We ran r²SCAN shifted to the HSE06 gap + SOC on lead(II) thiocyanate (space group C2/c) and found that its zero-frequency electronic refractive index is 2.37, its electronic contribution to the dielectric constant is 5.63, its n at 589 nm is 2.56, its optical anisotropy Δn in the long-wavelength limit is 0.674, its birefringence Δn at 589 nm is 0.816 and its Abbe number (νd) is 8.7.